Mg2Li2P3O9N in P2_13, #198, substitutional C on the O site, 12b site (-0.01, 0.63, 0.1) by r2SCAN with HSE06 band edges -> emission linewidth at room temperature for hole capture by the -1 charge state 0.85 eV
indium gallium nitride In3GaN4 in Cm, #8 by r2SCAN, harmonic -> r²SCAN maximum phonon frequency ω_max 647 1/cm, r2SCAN minimum phonon frequency ω_min over cell-doubling modes (< 0 if imaginary) 66 1/cm, band-edge frequency ratio f_upper/f_lower of the first phononic bandgap calculated with r2SCAN (1 if no gap exists) 1.63, r2SCAN rms vibrational amplitude of In per Cartesian direction at 0 K 0.034 Å, indium phonon band centre ωav (r2SCAN) 163 1/cm, average force constant of the In atoms from the r2SCAN meta-GGA 252 N/m
Ni substituting for Co at the sevenfold-coordinated CoSi2(001)/Si(001) interface, 0.84×10¹⁴ atoms/cm² by DFT (r2SCAN) (remark: the contact is strongly strained; an idealized interface; this method failed its lab check) -> interfacial segregation energy relative to bulk CoSi2 -0.10 eV
Tb2TeS2 in Immm, #71 by r2SCAN+rVV10 shifted to the HSE06 gap (remark: 4f levels left out) -> theoretical energy difference ΔE (absorption onset minus band gap) 0.38 eV, absorption threshold for vertical transitions at α = 10 μm⁻¹ 2.97 eV, α at 589 nm (direct transitions only) 0.00 per μm, ideal solar cell efficiency for a 0.5 μm thick absorber with direct absorption only 5.1 %
Gd3Se4O12F in P6_3mc, #186 by r2SCAN and HSE06 (remark: has imaginary modes) -> εs 7.5
yttrium indium hafnium selenide Y3In3HfSe8 in R-3m, #166 by r2SCAN+rVV10 -> distance to the convex hull 38 meV per atom, E_coh per atom 4.78 eV atom⁻¹, density ρ 5.47 g/cc, spin-orbit-corrected formation energy per atom -1.494 eV atom⁻¹
FeCoPt5 intermetallic in R3m, #160 by PET-OMat-S (machine-learned potential) -> elastic modulus C44 55.00 GPa, polycrystalline Poisson's ratio ν (Hill average) 0.324, polycrystalline longitudinal sound velocity 4.076 km s⁻¹, S-wave velocity of the polycrystalline material 2.079 km s⁻¹, θD from the mean sound velocity 283.6 K
tetragonal copper zinc germanium selenide (001) covered by hexagonal hafnium diboride (11-20) by r2SCAN+rVV10 (remark: this method failed a lab check: work of separation) -> ideal work of separation (W_sep) 2.17 J/m2
Sr2MgB2O6 in C2/m, #12, at T = 600 K by DFT (r2SCAN) -> lattice thermal conductivity along the a axis 2.6 W/mK, b-axis lattice thermal conductivity 2.7 W/mK, κL,c 2.0 W/mK
RuHCl6 in C2/m, #12, at a pressure of 2 GPa by GW (G0W0 from r2SCAN) -> theoretical band-gap energy 1.57 eV
lead titanium oxide PbTi2O6 in Pbcn, #60, (0 2 1) slab by DFT (r2SCAN) -> E_surf 1.09 J/m2
TlBe2(BO3)F2 in R32, (0001) surface, ending in half a plane of Tl over F, from the bulk band edges by DFT (r2SCAN) -> conduction band minimum below the vacuum level 1.39 eV
TiTlAuAg2Te4 in P-42m, #111 by DFT (PBEsol) -> theoretical band-gap energy 0.86 eV
MoWS3Se in P2/m, #10, sheet, 2L by rVV10 (remark: doubtful) -> electron effective mass 0.65 m_e
C8H10CdK2N2 in C2/c, #15 by r2SCAN+rVV10 -> distance to the convex hull 421 meV per atom, E_coh per atom 4.11 eV atom⁻¹, density ρ 1.74 g/cc
InAlO3 in P63/mmc, Mg on In's site by r2SCAN with HSE06 band edges (remark: further charges may be stable) -> unpaired electron number in the q = 0 state 1, unpaired electron number in the q = -1 state 0.00